Simulation summary

Ga2InN4Y (I-4) by optB88-vdW => unit cell volume 230.0 Å³, number of atoms in the cell 16, volume per atom 14.37 Å³
CuLi2Ni2O5 (Cm) by DFT-r2SCAN => unit cell volume (20 atoms) 168.6 Å³
In2S3SeZn (Cm) by PET-OMat-S (machine-learned potential) => unit cell volume 359.1 Å³, number of atoms in the cell 14
Ag2Cu4Ni (I4mm) by EAM (force field) (remark: doubtful: it relaxed to a cell whose proportions differ from the given one's by over 8%) => unit cell volume (14 atoms) 190.9 Å³